HSE06 hybrid DFT run on CaGa2P2 (P63/mmc, no. 194), substitutional Si impurity at the P site (Si(P)) finished: trap level E_t − E_v (0/1-) = 0.01 eV, trap depth E_c − E_t (0/1-) = 0.75 eV